According to LDA, YSiGeTaO8 (I-4) has a unit cell volume (24 atoms) of 239.6 Å³.

According to LDA, Hg2Zn5S6Se (R3m) has a unit cell volume (hexagonal axes) of 868.7 Å³, a number of formula units Z of 3 and a volume per atom of 20.68 Å³.

At the r²SCAN level, Co2PtSb6 (P-31m) shows a unit cell volume of 195.0 Å³ and a number of atoms in the cell of 9.

At the HSE06 level, SrAg2SiSe4 (I-42m) shows a unit cell volume (16 atoms) of 405.6 Å³ and a volume per atom of 25.35 Å³.

At the r2SCAN+U level, MnAs (manganese arsenide) (P6_3/mmc) shows a unit cell volume of 75.28 Å³ and a number of formula units Z of 2.

According to r2SCAN+U+rVV10, RbNiIrCl6 (rubidium nickel iridium chloride) (P312) has a unit cell volume (Z = 1) of 240.6 Å³ and a volume per atom of 26.73 Å³.

According to r2SCAN+U, KNiO2 (P212121) has a unit cell volume (Z = 4) of 237.0 Å³.

At the r2SCAN+SOC level, Sr3AsBi (Pm-3m) shows a unit cell volume (Z = 1) of 201.1 Å³.

At the r²SCAN level, LuSiO2N (P2_1) shows a unit cell volume (Z = 2) of 119.3 Å³.

According to r²SCAN, La2ZnO4 (lanthanum zinc oxide) (I4/mmm) has a unit cell volume (Z = 2) of 193.5 Å³.

At the PBE level, NiB (P213) shows a unit cell volume (8 atoms) of 65.20 Å³.

According to PET-OMat-S (machine-learned potential), ordered Si0.5Ge2.5N4 (Pm) has a unit cell volume of 172.7 Å³ and a number of atoms in the cell of 14.

According to r²SCAN, Tl2ZnCl4 (thallium zinc chloride) (I-42m) has a unit cell volume of 413.4 Å³ and a number of atoms in the cell of 14.

At the HSE06 level, CsBiOSe (P4/nmm) shows a unit cell volume (Z = 2) of 256.8 Å³.

According to r²SCAN, Cs2H2S (I4/mmm) has a unit cell volume (Z = 2) of 273.5 Å³.

At the vdW-DF3-opt2 level, BiB4N4 (R-3m) shows a unit cell volume (hexagonal axes, Z = 6) of 753.3 Å³.